crystal, space group, method, result
orthorhombic CoCr, #51, PET-OMat-S (machine-learned potential), conventional cell volume (Z = 2) 43.38 Å³; volume per atom 10.85 Å³
orthorhombic Rh5LaSi2, #71, DFT-r2SCAN, conventional cell volume 257.0 Å³; number of atoms in the cell 16
tetragonal PbTiCa2O6, #123, MACE-MPA-0 (machine-learned potential), conventional cell volume 134.9 Å³; number of atoms in the cell 10
tetragonal Zn2Ru2LaC, #123, mBEEF, conventional cell volume 94.68 Å³; number of formula units Z 1